Simulation summary

We ran r²SCAN+rVV10 on RaTe2 (I4/mcm) and found that its in-plane electron effective mass m*_ab is 0.31 m0 and its conduction-band effective mass along c is 1.4 m0.

When OsK2Rb2O4 (C2/m) is calculated with DFT (r2SCAN), the EFG tensor eigenvalue V_zz for Rb is 9.02 ×10²¹ V/m², the asymmetry parameter η of the Rb EFG tensor is 0.32, the magnitude of the Rb quadrupole coupling constant is 29.1 MHz, the highest Rb NQR frequency is 14.8 MHz, the EFG tensor eigenvalue V_zz for K is 3.47 ×10²¹ V/m² and the asymmetry parameter η of the K EFG tensor is 0.69.

When Pd3CeK2S6 (Fmmm) is calculated with hybrid DFT (HSE06), the theoretical E_gap is 1.72 eV.

When AuMnTe4 (C2/m) is calculated with r²SCAN + SOC, the magnetic polarization J (spin only) is 0.26 T.